DFT results

At the r²SCAN+U level, TaMnBa2O6 (space group I4/mmm, No. 139) shows an energy separation to the next valence band of the same spin of 0.99 eV.
At the DFT (r2SCAN) level, Sc8CP3Te3 (space group R-3m, No. 166) shows an E_F-referenced center of mass of the occupied Te 5s partial DOS of -12.24 eV, a n(Te 5p) per atom summed over filled states of 4.7 and an E_F-referenced center of mass of the occupied Te 5p partial DOS of -3.83 eV.
At the r²SCAN + spin-orbit coupling level, C18H14O4 (space group P-1, No. 2) shows a r2SCAN gap with SOC of 1.78 eV.
At the DFT (r2SCAN) level, AuPt3La4 (space group Pmm2, No. 25) (remark: metallic, and in good metals electrons carry most of the heat) shows a K/G of 4.35, a longitudinal sound velocity of 3.20 km/s, a v_t of 1.34 km/s, a v_m of 1.52 km/s, a Debye temperature T_D of 153 K and an amorphous limit of the lattice thermal conductivity of 0.37 W/m·K.
At the r²SCAN+rVV10 level, Cmcm CrB(010) on Pm-3m SrZrO3(100) shows a d_min (film–substrate) of 2.02 Å and an interface dipole Δ of 1.19 eV.
At the r²SCAN+U level, FeLa2O5 (space group Pnma, No. 62) shows a degree of spin polarization of the current of 100 %.
According to HSE03, W5Ti4 (space group P-3m1, No. 164) (-2% (10-10) biaxial strain) has an electronic density of states near the Fermi level (within about 0.2 eV) of 0.956 states/eV per atom, an energy difference ΔE with respect to the unstrained lattice of 13.10 meV/atom and a mean in-plane stress σ_∥ (positive = tensile) of -6.577 GPa.
According to r²SCAN+rVV10 with HSE06 band edges, carbon incorporated on the phosphorus sublattice (C_P) in SrPTe3 (space group P2_1/c, No. 14) has a ZPL energy for electron capture by the 0 charge state of 1.32 eV, a relaxation energy E_rel (electron capture, initial charge 0) of 0.18 eV, an average vibrational quantum for electron capture by a centre of charge 0 of 18 meV, a lower-bound estimate of the Huang–Rhys parameter S for electron trapping in charge state 0 of 10.2, a classical activation energy for non-radiative electron capture by a centre of charge 0 of 1.74 eV and a PL band maximum ħω_max for radiative capture of a CBM electron in charge state 0 of 1.13 eV.
At the DFT (r2SCAN) level, AlCoMgLa2 (space group P4/mmm, No. 123) shows an average imaginary part of the interband relative permittivity (800–2500 nm) of 45.
According to hybrid DFT (HSE06), a native nitrogen interstitial (N_i) in YSi3N5 (space group P2_12_12_1, No. 19) has a (+/-) thermodynamic transition level above the valence band edge of 2.35 eV, a (+/-) thermodynamic transition level below the conduction band edge of 2.80 eV, a (-/3-) thermodynamic transition level above the valence band edge of 3.01 eV and a (-/3-) thermodynamic transition level below the conduction band edge of 2.13 eV.
According to DFT (r2SCAN), Ga2PtLa8 (space group C2/m, No. 12) has an unscreened Drude plasma energy of 2.14 eV, an unscreened plasma energy (minimum over polarisation directions) of 1.79 eV, a lowest volume plasmon energy E_p of 11.42 eV, a LSPR quality factor −ε′/ε″ (λ = 633 nm) of 0.32, a solar absorptance α_s (opaque) of 35 % and a visible light transmittance of a 10 nm film of 20 %.
At the hybrid DFT (HSE06) level, PuHgO4 (space group P2_1/c, No. 14) shows a calculated direct band gap of 2.41 eV.
According to DFT (PBEsol), Ir2ErLa(102) surface (space group P4/mmm, No. 123) has a surface formation energy of 1.28 J/m^2.
At the DFT (r2SCAN) level, Zn3LaCa (space group Cmcm, No. 63) shows a Re ε_r at 633 nm wavelength of -11 and an imaginary part of the dielectric function at 633 nm of 12.
According to SevenNet-0 (machine-learned potential), Zr3C (space group Immm, No. 71) (remark: without LO-TO splitting) has an ω_max(Γ) of 533 1/cm.
According to DFT (r2SCAN), Sr2SnTe3Se (space group Ama2) has a formation energy per atom of -1.31 eV atom⁻¹.